DFT results

According to a hydrogen-like model (on r2SCAN's band mass), substitutional Al on the Zr site in Zr3Pt3Sb4 [I-43d] (remark: a hydrogen-like estimate) has an acceptor level position above Ev of 0.01 eV and a deepest defect energy level (above the VBM or below the CBM, whichever is closer) of 0.01 eV.

At the r2SCAN, against HSE06's band edges level, substitutional Sc on the Ge site in Cu2GeO3 [Cc] shows an acceptor level position above Ev of 0.58 eV, a deepest defect energy level (above the VBM or below the CBM, whichever is closer) of 0.58 eV, a defect-related photoluminescence (PL) peak energy of 0.75 eV and a classical energy barrier to non-radiative capture at the defect of 0.65 eV.

According to r2SCAN, against HSE06's band edges, Mn on Al's site in Ga7AlP8 [F-43m] has an acceptor level position above Ev of 0.69 eV and a deepest defect energy level (above the VBM or below the CBM, whichever is closer) of 0.69 eV.

At the r2SCAN+rVV10, against HSE06's band edges level, an interstitial N atom in In2AlSb3 [I-4m2] shows an acceptor level position above Ev of 0.27 eV and a deepest defect energy level (above the VBM or below the CBM, whichever is closer) of 0.27 eV.

According to r2SCAN+rVV10, against HSE06's band edges, substitutional vanadium on the Ga site in digallium tritelluride (Ga2Te3) [Cc] has an acceptor level position above Ev of 0.79 eV, a deepest defect energy level (above the VBM or below the CBM, whichever is closer) of 0.56 eV and a defect-related photoluminescence (PL) peak energy of 0.60 eV.

At the a hydrogen-like model (on r2SCAN+rVV10's band mass) level, substitutional Li on the Zn site in ZnInAsSe [R3m] (remark: a hydrogen-like estimate) shows an acceptor level position above Ev of 0.04 eV and a deepest defect energy level (above the VBM or below the CBM, whichever is closer) of 0.04 eV.

At the r2SCAN+rVV10, against HSE06's band edges level, substitutional Zr on the Ta site in TaTeCl9 [C2/c] shows an acceptor level position above Ev of 1.70 eV and a deepest defect energy level (above the VBM or below the CBM, whichever is closer) of 1.70 eV.

At the r2SCAN, against HSE06's band edges level, substitutional Li on the Mg site in Mg3B2N4 [Ccce] shows an acceptor level position above Ev of 1.85 eV and a deepest defect energy level (above the VBM or below the CBM, whichever is closer) of 1.85 eV.

At the r2SCAN+rVV10, against HSE06's band edges level, substitutional Au on the Zn site in Zn2TeSe [P-4m2] shows an acceptor level position above Ev of 0.76 eV and a deepest defect energy level (above the VBM or below the CBM, whichever is closer) of 0.76 eV.

At the r2SCAN, against HSE06's band edges level, substitutional Pb on the As site in Ga7AlAs8 [F-43m] shows an acceptor level position above Ev of 0.43 eV and a deepest defect energy level (above the VBM or below the CBM, whichever is closer) of 0.43 eV.